DFT results

Calculations on vacancy-ordered double perovskite Cs2TeBr6 (Fm-3m) with rev-vdW-DF2 yield an E$_{form}$ of -1.14 eV per atom.